Calculated properties

1. P-3m1 Ge2Sb2Te5(0001) on P-1 CaGe2O5(10-1): r²SCAN+rVV10 with HSE06 band edges valence-band edge of Ge2Sb2Te5 above that of CaGe2O5 2.91 eV, conduction-band edge of Ge2Sb2Te5 above that of CaGe2O5 -1.43 eV
2. BaSrCa2Te4 in P2/m, monoclinic: hybrid DFT (HSE06) theoretical direct band gap 2.24 eV, bandgap calculated with spin–orbit coupling (SOC) 1.94 eV, theoretical E_g^dir (with SOC) 1.96 eV
3. NbCr2P in Cmcm: DFT (r2SCAN) heat of formation -0.41 eV atom⁻¹
4. ZnIn2SnP4 in I-42m, tetragonal: DFT (r2SCAN) (remark: signs depend on the cell's orientation) piezoelectric strain constant d14 -0.2 pC/N, piezoelectric strain constant d36 -0.3 pC/N